{"compound": "ordered CdTe0.2Se0.8", "space_group": "P3m1", "system": "H in an interstitial position", "method": "r²SCAN+rVV10", "relaxation volume of one H interstitial [Å3]": 20.6, "change in the cell's net magnetic moment due to a single hydrogen interstitial [μB]": 0.00}